Ga2InP3 [Imm2], temperature: 300 | Boltzmann equation in r2SCAN+rVV10 | r²SCAN+rVV10 κl,avg at room temperature: 49.9 W/mK | smallest principal value of the lattice thermal conductivity tensor at room temperature from the Boltzmann transport equation with r²SCAN: 45.58 W/mK | ratio of largest to smallest principal lattice thermal conductivity at room temperature from the phonon Boltzmann equation at the r²SCAN level: 1.22 | r2SCAN BTE mode-averaged phonon linewidth normalized by frequency at room temperature: 0.32 % | fractional contribution of intermode tunnelling to κph at room temperature from the phonon Boltzmann equation in r2SCAN: 0.10 %